DFT results

According to r2SCAN, CaAgIn2 in Cmcm has a d_NN(Ag–In) of 2.85 Å and a d_NN(Ca–Ag) of 3.13 Å.
According to r2SCAN+rVV10, Ag2BeSnS4 in I-42m has a B_0 of 70 GPa.